DFT results

Within r2SCAN, CdHg3Zn4Se8 [P3m1] (remark: doubtful: the gap is so narrow that the bands may be inverted) is found to have an electron effective mass of 0.04 electron masses.